| Compound | Space group | Theory | Remark | Result |
|---|---|---|---|---|
| Ba12La7TmTi8Nb8O60 | No. 156 | hybrid DFT (HSE06) | 4f levels left out | calculated band gap with SOC 4.04 eV |
| Cs3Pu2HfTe6 | No. 12 | r2SCAN+rVV10 | - | calculated band gap with SOC 0.00 eV |
| Tl3AgMn2Cl9 | No. 164 | r2SCAN+U+rVV10 | - | calculated band gap with SOC 0.00 eV |
| Zn8Be8Ge15WN32 | No. 81 | B3LYP | - | calculated band gap with SOC 1.22 eV; mass density 5.67 g/cm³; energy relative to the most stable decomposition products 87 meV atom⁻¹ |